According to r2SCAN+rVV10, Ag3SbSe4 (space group Pmn21) has a vibrational free energy F_vib at T = 50 K of 19 meV per atom, a vibrational free energy F_vib at T = 100 K of 10 meV per atom, a vibrational free energy F_vib at T = 200 K of -22 meV per atom, a vibrational free energy F_vib at T = 298 K of -65 meV per atom, a vibrational free energy F_vib at T = 600 K of -242 meV per atom and a vibrational free energy F_vib at T = 1000 K of -536 meV per atom. According to r2SCAN+rVV10, Rb3Bi3NpS8 (space group R-3m) has an abs(C_Q) for Bi of 59.7 MHz and a highest nuclear quadrupole resonance frequency of bismuth of 9.31 MHz. At the r²SCAN level, Sc₈CSe₃S₃ (space group R3̄m) shows a resistivity–mean free path product along the worst axis of 42.9 ×10⁻¹⁶ Ω m². At the r2SCAN+U level, usovite-type Ba₂CaCuV₂F₁₄ shows a Cu magnetic moment of -0.74 Bohr magnetons and a V magnetic moment of 1.50 Bohr magnetons. At the PET-OMAD-S (machine-learned potential) level, HfGeTe (space group P4/nmm) shows a G_VRH of 56.97 GPa, an E_Hill of 143.2 GPa, a stiffness matrix element C11 of 154.1 GPa, a stiffness matrix element C12 of 76.55 GPa, a stiffness matrix element C13 of 71.08 GPa and a stiffness matrix element C33 of 140.5 GPa. According to r2SCAN+U, LiGd₇Cu₁₅TaO₃₂ (space group P1) (remark: the magnetic order is undecided) has a largest atom-resolved magnetic moment of 6.89 Bohr magnetons, a spontaneous magnetization of 0.82 T and a magnetic energy difference ΔE = E_other − E_FM (lowest-energy other order) of 0.0 meV per magnetic atom. According to r²SCAN, Nd₂O₂Te (neodymium oxytelluride) (space group I4/mmm) has a Te 5p orbital occupancy per atom of 4.8 and a tellurium 5p band centre (filled states only, valence band top at zero) of -1.63 eV. At the r2SCAN+U level, Fe(SO₄)F (iron fluorosulfate) (space group C2/c) shows an electron effective mass m* of 12.00 mₑ.